Simulation summary

CaMgSc2Zn4 [R-3m, no. 166] by SevenNet-0 (machine-learned potential) -> volume of the conventional unit cell (hexagonal axes) 478.2 Å³, number of atoms in the cell 24, volume per atom 19.93 Å³
Mg2Cr8Pd9Pt4Cd [P4/mmm, no. 123] by r2SCANh -> volume of the conventional unit cell 359.3 Å³, number of formula units Z 1
MgAl2HfN4 [Pc, no. 7] by HSEsol -> volume of the conventional unit cell 188.6 Å³, number of formula units Z 2, volume per atom 11.79 Å³
AuReO4 [I41/a, no. 88] by SevenNet-l3i5 (machine-learned potential) -> volume of the conventional unit cell (Z = 4) 365.8 Å³
HfTi2Nb4P [Cmcm] by DFT-r2SCAN -> volume of the conventional unit cell 555.8 Å³, number of atoms in the cell 32, volume per atom 17.37 Å³
LiMgLa2Au4Zn4 [C2/m, no. 12] by DFT-HSE06 -> volume of the conventional unit cell 488.9 Å³, number of formula units Z 2
Na2Fe3O6 [P-1] by r2SCAN+U+rVV10 -> volume of the conventional unit cell 125.1 Å³, number of formula units Z 1, volume per atom 11.37 Å³
YFe2AsF4 [C2] by r2SCAN+U -> volume of the conventional unit cell 280.2 Å³, number of atoms in the cell 16, volume per atom 17.51 Å³
beta-zirconium nitride chloride by optB88-vdW -> volume of the conventional unit cell (hexagonal axes, 18 atoms) 315.4 Å³
fluorite-type CoSi2 [Fm-3m] by DFT-r2SCAN -> volume of the conventional unit cell 150.1 Å³, number of atoms in the cell 12
Rb3Tm(BO3)2 [P-3m1] by DFT-r2SCAN -> volume of the conventional unit cell (Z = 1) 188.5 Å³, volume per atom 15.71 Å³
niobium arsenide [P4/nmm, no. 129] by DFT-r2SCAN -> volume of the conventional unit cell (4 atoms) 69.87 Å³